Ag3CoF6 (R-3) / PBE+U / volume of the unit cell (hexagonal axes) 945.6 Å³ / number of formula units Z 6
Ga3P2As (I-4m2) / HSE06 hybrid DFT / volume of the unit cell (12 atoms) 253.7 Å³ / volume per atom 21.15 Å³
Sc5BSe4 (I4/m) / r2SCAN+rVV10 / unit cell volume 385.0 Å³ / number of atoms in the cell 20
GaAlO2 (R-3m) / HSE06 hybrid DFT / unit cell volume (hexagonal axes) 123.3 Å³ / number of atoms in the cell 12
Cu2GaAlO4 (P-3m1) / GGA-PBEsol / cell volume V 83.19 Å³ / number of formula units Z 1
Ga5AlN6 (Cm) / GFN1-xTB (tight binding) / volume of the conventional unit cell (24 atoms) 308.4 Å³
InGa2BAs4 (Cm) / MACE-MPA-0 (machine-learned potential) / volume of the conventional unit cell 362.4 Å³ / number of atoms in the cell 16 / volume per atom 22.65 Å³
CsBr3 (Pnma) / r2SCAN meta-GGA / unit cell volume 646.1 Å³ / number of formula units Z 4
K2AgGeBr6 (P21/c) / r2SCAN+rVV10 / unit cell volume (20 atoms) 588.0 Å³
Y2ScTl9 (P-3m1) / GGA-PBEsol / unit cell volume 301.3 Å³ / number of atoms in the cell 12
BaBiO2Br (I4mm) / WC / volume of the conventional unit cell (Z = 2) 219.0 Å³
Zr5S8 (R-3m) / GFN1-xTB (tight binding) (remark: doubtful: it relaxed to a cell whose proportions differ from the given one's by over 8%) / volume of the conventional unit cell (hexagonal axes) 866.8 Å³ / number of atoms in the cell 39
ordered W0.5Mo0.5O3 (Fm-3m) / GGA-PBE (remark: doubtful: the cell isn't fully relaxed) / volume of the unit cell 447.0 Å³ / number of atoms in the cell 32
Al3SbAs2 (P3m1) / r2SCAN meta-GGA / cell volume V (Z = 1) 150.0 Å³
LaAg2Ga2 (I4/mmm) / DFT-LDA / unit cell volume (Z = 2) 197.8 Å³
Cu (Fm-3m) / SCAN / unit cell volume 45.00 Å³ / number of atoms in the cell 4